- TaSn2Te6 in P-3m1: DFT-LDA unit cell volume (9 atoms) 253.6 Å³, volume per atom 28.18 Å³
- monoclinic Sn3TiS4Te3Se in Cm, No. 8: PET-OMat-S (machine-learned potential) unit cell volume 694.6 Å³, number of atoms in the cell 24
- monoclinic MgCaSi2N4 in Pc, No. 7: r²SCAN volume of the conventional unit cell (16 atoms) 184.8 Å³
- tetragonal cesium indium arsenide (CsIn2As2) in I4/mmm, No. 139: r2SCAN+rVV10 unit cell volume 317.3 Å³, number of atoms in the cell 10
- Ag24CdSn7 in Imm2: r²SCAN conventional cell volume 1197 Å³, number of atoms in the cell 64
- Cu2HgSnTe4 in I-42m: GGA-PBEsol unit cell volume 471.6 Å³, number of formula units Z 2
- rhombohedral lead silicide (PbSi7) in R3m, No. 160: r²SCAN unit cell volume (hexagonal axes, Z = 3) 532.0 Å³
- tetragonal Fe-Al compound FeAl in P4/mmm, No. 123: r²SCAN unit cell volume 25.26 Å³, number of formula units Z 1
- monoclinic AgInP2O6 in C2, No. 5: PBE+D3 conventional cell volume (20 atoms) 256.4 Å³
- cubic Ba-Th compound BaTh31 in Pm-3m, No. 221: r²SCAN volume of the conventional unit cell (Z = 1) 1038 Å³
- rhombohedral scandium sulfide (Sc2S3) in R-3c, No. 167: PET-OMAD-S (machine-learned potential) cell volume V (hexagonal axes) 616.9 Å³, number of atoms in the cell 30
- orthorhombic SbAsS3 in Pmn21, No. 31: PET-MAD-S 1.6+D3(BJ) (machine-learned potential) unit cell volume (20 atoms) 471.2 Å³
- hexagonal potassium vanadium iodide (KVI3) in P63/mmc, No. 194: HSE (remark: not the ground state) unit-cell volume 392.4 Å³, number of atoms in the cell 10, volume per atom 39.24 Å³
- tetragonal Zn3Se2Te in I-4m2, No. 119: GGA-PBEsol unit cell volume 289.6 Å³, number of formula units Z 2, volume per atom 24.13 Å³
- tetragonal WOCl4 in I4, No. 79: revPBE+D3 (remark: D3 may have made this false) cell volume (Z = 2) 278.2 Å³, volume per atom 23.18 Å³
- KCeSiS4 in P21/m: r2SCAN+rVV10 volume of the conventional unit cell 349.3 Å³, number of formula units Z 2